DFT (r2SCAN) run on In2AgY (I4/mmm) finished: Drude plasma frequency calculated with r2SCAN = 4.67 eV, ρ(300 K) for 8 nm × 8 nm wire from r2SCAN = 32.4 uOhm cm, phonon-limited resistivity at 77 K from the Ziman formula (r2SCAN) = 3.56 uOhm cm, Drude relaxation time at 300 K (r2SCAN) = 13.0 fs, r2SCAN phonon-limited TCR at 300 K = 0.345 % per K, ratio of the largest to the smallest principal resistivity calculated with r2SCAN = 2.01
the bands' velocities (r²SCAN, with PBEsol's spin-orbit correction) run on L21 AlHfNi2 finished: Drude plasma frequency calculated with r2SCAN = 4.61 eV